Calculated properties

Calculations on Li3Sr3Zn2P2 [R3m] with r²SCAN yield a cell volume V (hexagonal axes) of 693.6 Å³ and a number of atoms in the cell of 30.
With r²SCAN, we obtain for K3Ta3O6(BO3)2 [#189] a unit cell volume of 262.0 Å³ and a number of formula units Z of 1.
With r²SCAN, we obtain for Sm5Ir2O12 [#88] a cell volume V of 1987 Å³ and a number of atoms in the cell of 152.
Calculations on InSiS3 [#162] with HSE06+D3 yield a volume of the unit cell (Z = 2) of 221.9 Å³.